First-principles data

With DFT-r2SCAN, we obtain for ScCuSn (P63mc) a magnetic moment of 0.00 μB per formula unit.

Calculations on double perovskite La2NiRuO6 with DFT-HSE06 (remark: other calculations of this phase find no net moment) yield a magnetic moment per formula unit of 4.0 μB.

Calculations on Ta4Rh3B3 (Pm-3m) with DFT-r2SCAN yield a total spin moment of 0.00 μB/formula unit.

Calculations on Ti2WCr3 (P4/mmm) with SCAN (remark: another spin order may be lower) yield a total spin moment of 3.53 μB/formula unit.

Calculations on CrIr5 (Cmmm) with DFT-r2SCAN yield a magnetic moment per formula unit of 1.08 μB.

Calculations on Cs2NaLaH6 (Fm-3m) with DFT-HSE06 yield a net magnetic moment of 0.00 μB per formula unit.

Calculations on LiScSi (Pnma) with DFT-r2SCAN yield a magnetic moment per formula unit of 0.00 μB.

Calculations on CrMnS2 (P4/mmm) with DFT-r2SCAN (remark: another spin order may be lower) yield a total spin moment of 8.95 μB per formula unit.